DFT results

| Compound | Symmetry | Theory | Result |
|---|---|---|---|
| Ga2AlPN2 | I-4m2 | GGA-PBEsol | mean atomic volume 13 Å³/atom |
| RbCo2P2 | I4/mmm | r2SCAN meta-GGA | intrinsic resistivity at 300 K 18 μΩ-cm |